Simulation summary

With DFT-r2SCAN, we obtain for a (11-20) slab of ScTa2AlB4 (scandium tantalum aluminum boride) (P6_3/mmc, no. 194) a surface energy of 3.03 J m⁻². With r2SCAN+rVV10, we obtain for the (0001) surface of RbTmS2 (R-3m) (ending in half a plane of Rb over S) (remark: The ionisation energy lies outside the usual range, so it may be wrong) a surface energy of 0.67 J m⁻². Calculations on the (110) surface of BaSrAl2 (Cmcm) (13.1 Å film) with DFT (LDA) yield a surface energy of 0.83 J m⁻². Calculations on the (010) surface of La2CoIrO6 (P21/c) (ending in half a plane of O over half a plane of O and La) with DFT-r2SCAN yield a surface energy of 1.42 J m⁻². Calculations on a (011) slab of La-Ag compound LaAg2 (Imma, no. 74) (terminated by Ag over LaAg) with DFT-r2SCAN yield a surface energy of 0.86 J m⁻². With MACE-MPA-0 (machine-learned potential), we obtain for a (010) slab of ScCoP (scandium cobalt phosphide) (Pnma, no. 62) (7.4 Å film) a surface energy of 2.08 J m⁻². Calculations on the (01-1) surface of Be2Nb2O7 (P-1) with DFT-PBEsol yield a surface energy of 0.89 J m⁻². With DFT-r2SCAN, we obtain for a (01-18) slab of Sr5Cr5O14 (strontium chromium oxide) (R-3m, no. 166) a surface energy of 1.16 J m⁻². With DFT-r2SCAN, we obtain for a (001) slab of Ca23MnHf4O32 (calcium manganese hafnium oxide) (Cmmm, no. 65) a surface energy of 0.83 J m⁻². Calculations on a (112) slab of Ge8Si15CS48 (P1, no. 1) with DFT-r2SCAN yield a surface energy of 0.42 J m⁻². Calculations on a (01-12) slab of Cu6SnO3 (copper tin oxide) (R-3, no. 148) with DFT-r2SCAN yield a surface energy of 1.13 J m⁻². Calculations on the (201) surface of BeAlF5 (P4/n) with DFT-r2SCAN yield a surface energy of 0.78 J m⁻². Calculations on a (110) slab of Bi-Pd compound Bi2Pd (Fm-3m, no. 225) (11.9 Å film) with DFT-r2SCAN yield a surface energy of 0.52 J m⁻². With DFT-r2SCAN, we obtain for a (0001) slab of Ni-Cu-Ga compound Ni4Cu7Ga (P6_3, no. 173) a surface energy of 1.46 J m⁻². Calculations on a (100) slab of GeW2O8 (P2/c, no. 13) with DFT-r2SCAN (remark: perhaps lowered by a distortion) yield a surface energy of 0.56 J m⁻². Calculations on a (010) slab of SrLaO4 (strontium lanthanum oxide) (Cm, no. 8) (10.1 Å film) with DFT-PBEsol yield a surface energy of 0.75 J m⁻². Calculations on the (111) surface of CdAl4O7 (C2/c) (ending in Cd over Al) with DFT-r2SCAN yield a surface energy of 1.38 J m⁻². Calculations on a (0001) slab of Ba2Ge3O8 (P-3, no. 147) with DFT-r2SCAN yield a surface energy of 0.46 J m⁻². With DFT-r2SCAN, we obtain for a (21-31) slab of ScGa3S6 (scandium gallium sulfide) (P-31c, no. 163) a surface energy of 0.34 J m⁻². With SevenNet-l3i5 (machine-learned potential), we obtain for a (10-10) slab of Ca-Sn compound Ca3Sn (P6_3/mmc, no. 194) (12.3 Å film) a surface energy of 0.36 J m⁻². With DFT-r2SCAN, we obtain for a (213) slab of Ba2LaBO5 (I4/mcm, no. 140) (remark: perhaps lowered by a distortion) a surface energy of 0.36 J m⁻². With DFT-PBEsol, we obtain for the (100) surface of Ga4NPAs2 (I-42m) (5.3 Å film) a surface energy of 0.99 J m⁻². Calculations on the (100) surface of Y4NbN5 (I4) (11.2 Å film) with HSE12s+SOC (remark: doubtful: it includes the strain energy of another functional's geometry) yield a surface energy of 1.62 J m⁻². With HSE12s, we obtain for the (001) surface of IrB2 (Pmmn) (8.0 Å film) (remark: doubtful: it includes the strain energy of another functional's geometry) a surface energy of 2.64 J m⁻². With DFT-r2SCAN, we obtain for the (100) surface of BaMg2Ga2N4 (P4/m) a surface energy of 1.26 J m⁻². With DFT-r2SCAN, we obtain for the (10-10) surface of PdRuF6 (R-3) (4.3 Å film) a surface energy of 0.39 J m⁻². With DFT-r2SCAN, we obtain for the (210) surface of FeB-type TiSi (Pnma) a surface energy of 1.59 J m⁻². With DFT-r2SCAN, we obtain for a (10-10) slab of BaSrV2O6 (barium strontium vanadium oxide) (P6_3/mmc, no. 194) a surface energy of 0.84 J m⁻². With DFT-r2SCAN, we obtain for a (010) slab of La-Mg-Fe-Al compound LaMgFe2Al7 (Pbam, no. 55) (terminated by Al over LaAl2) a surface energy of 1.52 J m⁻². With DFT-r2SCAN, we obtain for a (100) slab of Tc2P3 (technetium phosphide) (C2/m, no. 12) (terminated by P over P and P) a surface energy of 1.31 J m⁻². With r2SCAN+rVV10, we obtain for a (001) slab of Hf-Rh-Ir-Bi compound Hf2RhIrBi2 (P-4m2, no. 115) (remark: may be polar) a surface energy of 2.00 J m⁻². Calculations on a (103) slab of PrPd2Si2 (praseodymium palladium silicide) (I4/mmm, no. 139) (terminated by Pd over Si) with DFT-r2SCAN yield a surface energy of 1.27 J m⁻².